DFT results

Sc₆SiAs₂Se₃ (C2/m, no. 12), neutral Se vacancy (VSe) (site 2 of 2), 36-atom cell
functional: GGA-PBEsol
density of states within about 0.4 eV of the Fermi energy: 0.357 states/eV per atom

NiCu₃ (Pmmm, no. 47)
functional: r2SCAN meta-GGA
frequency of the lowest Γ-point optical mode (negative values denote imaginary frequencies): 133.5 cm⁻¹

YSc₅As₆ (C2/m, no. 12)
functional: r2SCAN meta-GGA
CIE 1976 lightness: 70
CIELAB a*: 0.00
b* coordinate in CIELAB colour space: 1
colour coordinate C* (CIELAB): 1

Pr3MoO7 (P212121)
functional: r2SCAN+U
net magnetic moment excluding 4f moments: 0.00 μB per formula unit

Hf₂As (Pnnm, no. 58)
functional: r2SCAN meta-GGA
Hf 5d partial density of states at the Fermi level per eV per Hf atom: 0.68
As 4s partial density of states at the Fermi level per eV per As atom: 0.010
As 4p partial density of states at the Fermi level per eV per As atom: 0.065

La2PtAl3 (R-3m), at 1 GPa
functional: HSEsol
theoretical band gap Eg: 0.00 eV

indium gallium zinc oxide (P2/m, no. 10), Li dopant on a Zn site complexed with a Sn dopant on an In site (LiZn–SnIn), an ordered alloy
functional: HSE06 hybrid DFT
remark: shallow levels aren't counted
upper limit of the stable charge-state range: 2 e
lower limit of the stable charge-state range: 0 e

SrYGe₃ (Cmcm, no. 63)
functional: r2SCAN meta-GGA
closest Ge–Ge contact distance: 2.47 angstrom
minimum Y–Ge interatomic distance: 2.93 angstrom
minimum Sr–Ge interatomic distance: 3.29 angstrom

TaWZr2S8 (P3m1)
functional: r2SCAN+D3(BJ)
C33: 47.09 GPa
C44: 7.64 GPa
ν_VRH: 0.282

RbKPbBr₄ (I4mm, no. 107)
functional: r2SCAN+SOC
valence-band spin splitting: 4 meV
valence-band spin-splitting strength αv: 0.25 eV Å
spin splitting of the conduction band: 7 meV
k-linear conduction-band spin-splitting coefficient: 0.45 eV Å

Nb₄MoSe₁₀ (R3m, no. 160)
functional: r2SCAN meta-GGA
Wulff shape elongation: 1
area fraction of the dominant facet family in the Wulff shape: 89 %

CaNi₂Zn₄ (I4/mmm, no. 139)
functional: r2SCAN meta-GGA
formation energy: -0.21 eV per atom